Simulation summary

DFT-HSE06 predicts that AgBSe2 (I-42d) has a calculated Eg (direct) of 2.62 eV and a calculated band gap with SOC of 2.58 eV.